Computed values

r2SCAN+U predicts that orthorhombic Na4Ni(P2O7)F2 (No. 74) has a bulk modulus of 58 GPa.